At the LDA level, rhombohedral SrCdF₄ [R3̄m] shows a unit cell volume (hexagonal axes, 18 atoms) of 249.9 Å³ and a volume per atom of 13.88 Å³.
At the HSE level, tetragonal ZrTiAg [I4mm] shows a volume of the conventional unit cell (6 atoms) of 115.3 Å³ and a volume per atom of 19.21 Å³.
At the r²SCAN+D3(BJ)-ATM level, Lu2InGaN4 [Amm2] shows a unit cell volume of 238.3 Å³, a number of atoms in the cell of 16 and a volume per atom of 14.89 Å³.
According to GGA-PBEsol, In3Ag5Se4 [Cm] has a volume of the unit cell of 547.2 Å³ and a number of atoms in the cell of 24.